Calculated properties

Task: estimate the r²SCAN result for tetragonal AlZnPt<sub>2</sub>Ni<sub>2</sub>Ti<sub>2</sub> (P-4m2, tetragonal).
Answer: colour CIELAB (L*) 75, colour CIELAB (a*) 2, colour CIELAB (b*) 0.00 and colour CIELAB (C*) 2

Task: estimate the r²SCAN result for tetragonal AuPt<sub>4</sub>Pd<sub>5</sub> (P4/mmm, tetragonal).
Answer: colour CIELAB (L*) 88, colour CIELAB (a*) 1, colour CIELAB (b*) 4 and colour CIELAB (C*) 4

Q: What does r²SCAN give for cubic V<sub>6</sub>GeSb (Pm-3, cubic)?
A: The colour CIELAB (L*) is 82, the colour CIELAB (a*) is 0.00, the colour CIELAB (b*) is 2 and the colour CIELAB (C*) is 2.

Q: What does r²SCAN give for hexagonal Fe<sub>3</sub>SrGe<sub>2</sub> (P6<sub>3</sub>/mmc, hexagonal)?
A: The colour CIELAB (L*) is 74, the colour CIELAB (a*) is 5, the colour CIELAB (b*) is 6 and the colour CIELAB (C*) is 8.

Q: What does r²SCAN give for trigonal Cu<sub>3</sub>Pt<sub>2</sub>Sc<sub>4</sub> (P-3m1, trigonal)?
A: The colour CIELAB (L*) is 78, the colour CIELAB (a*) is 3, the colour CIELAB (b*) is 16 and the colour CIELAB (C*) is 16.

Q: What does r²SCAN give for Ca4PdAg (C2/c)?
A: The colour CIELAB (L*) is 88, the colour CIELAB (a*) is -5, the colour CIELAB (b*) is 16 and the colour CIELAB (C*) is 16.

Q: What does r²SCAN give for orthorhombic Au<sub>6</sub>Cu<sub>5</sub>Hf (Immm, orthorhombic)?
A: The colour CIELAB (L*) is 82, the colour CIELAB (a*) is 2, the colour CIELAB (b*) is 3 and the colour CIELAB (C*) is 3.

Q: What does r²SCAN give for hexagonal Ga<sub>2</sub>Pt<sub>3</sub> (P6<sub>3</sub>/mmc, hexagonal)?
A: The colour CIELAB (L*) is 78, the colour CIELAB (a*) is 0.00, the colour CIELAB (b*) is -2 and the colour CIELAB (C*) is 3.